compound & space group & method & result \\
\hline
ZrMg$_2$O$_4$ & C2/m, monoclinic & HSE06 & calculated smallest direct gap 5.56 eV; calculated E$_g$ (with SOC) 5.56 eV \\
MnCN$_2$ & R$\bar{3}$m, rhombohedral & HSE06 & calculated smallest direct gap 3.83 eV \\
Ac$_2$OC$_2$N$_4$ & C2/c, monoclinic & HSE06 & calculated smallest direct gap 5.10 eV; calculated E$_g$ (with SOC) 4.77 eV; calculated E$_g$^dir (with SOC) 5.06 eV \\
Cs2NpBr4Cl2 & C2/m & HSE06 & calculated smallest direct gap 3.25 eV \\